Simulation summary

CaMgSn (Pnma); r2SCAN meta-GGA; volume of the unit cell (12 atoms) 322.4 Å³